With r²SCAN, we obtain for a (001)-oriented surface of ScMn2Fe4Sn6 intermetallic (space group #65) (slab: large) a r²SCAN ΔE_ads(F) of -1.04 eV.
With r²SCAN, we obtain for a (11-21)-oriented surface of hafnium copper germanide Hf3Cu4Ge2 (space group #189) a r²SCAN ΔE_ads(F) of -2.601 eV.